Fe$_3$CoAl (Cm) by r2SCAN meta-GGA -> total magnetic moment per atom 1.85 μ_B/atom
La$_4$Au$_3$Sn (Pmm2) by r2SCAN meta-GGA -> total magnetic moment per atom 0.04 μ_B/atom
AgMnVO4 (Pnma) by r2SCAN+rVV10 -> total magnetic moment per atom 0.00 μ_B/atom
Cu$_2$CrBr$_6$ (C2/c) by r2SCAN+U+rVV10 -> total magnetic moment per atom 0.22 μ_B/atom
ZnMoF6 (R-3) by r2SCAN+U -> total magnetic moment per atom 0.25 μ_B/atom
BaFe$_{12}$O$_{19}$ (P6$_3$/mmc) by LAK -> total magnetic moment per atom 0.62 μ_B/atom [lab value: saturation moment per atom 0.625 μB (M-type hexaferrite, magnetoplumbite)]
ScCo$_6$Ge$_6$ (Imm2) by r2SCAN meta-GGA -> total magnetic moment per atom 0.00 μ_B/atom
ZrTiAs (I4/mmm) by OFR2 -> total magnetic moment per atom 0.00 μ_B/atom
Cs$_2$VCl$_5$Br (I4mm) by DFT (PBEsol) -> total magnetic moment per atom 0.11 μ_B/atom
NaCu$_{15}$Zn$_8$Sn$_8$OTe$_7$Se$_{24}$ (P1) by HSEsol -> total magnetic moment per atom 0.00 μ_B/atom
NaCe$_4$S$_5$ (I4/m) by r2SCAN meta-GGA -> total magnetic moment per atom 0.24 μ_B/atom
CrTa$_4$Se$_4$ (Pbam) by r2SCAN+rVV10 -> total magnetic moment per atom 0.00 μ_B/atom
Mn$_2$SiO$_4$ (Pnma) by vdW-DF-cx (remark: in its own antiferromagnetic order) -> total magnetic moment per atom 0.00 μ_B/atom
BaMoF$_6$ (R-3m), (11-20) facet, 7.5-Å-thick slab by DFT (PBEsol) -> total magnetic moment per atom 0.25 μ_B/atom
Cu2Mg7S8 (P-3m1) by r2SCAN meta-GGA -> total magnetic moment per atom 0.00 μ_B/atom
Hf$_3$Zr$_2$CrN$_6$ (P2/m) by r2SCAN meta-GGA -> total magnetic moment per atom 0.18 μ_B/atom
Ca2EuRuO6 (Pc) by r2SCAN meta-GGA -> total magnetic moment per atom 0.00 μ_B/atom
TiNb$_2$O$_4$ (Cm) by r2SCAN+U -> total magnetic moment per atom 0.02 μ_B/atom
MoSi2-type OsAl$_2$ by r2SCAN meta-GGA -> total magnetic moment per atom 0.00 μ_B/atom
LaYAu3 (P4/nmm) by r2SCAN meta-GGA -> total magnetic moment per atom 0.00 μ_B/atom
Pu$_4$Fe$_3$Al$_{16}$ (P4/mmm) by r2SCAN meta-GGA -> total magnetic moment per atom 0.06 μ_B/atom
Ca$_7$SnN$_6$ (Ibam) by r2SCAN meta-GGA -> total magnetic moment per atom 0.00 μ_B/atom
Ag2CuSiS4 (I-4) by r2SCAN meta-GGA -> total magnetic moment per atom 0.12 μ_B/atom
Fr$_2$CoMnS$_4$ (Fddd) by r2SCAN+rVV10 -> total magnetic moment per atom 0.00 μ_B/atom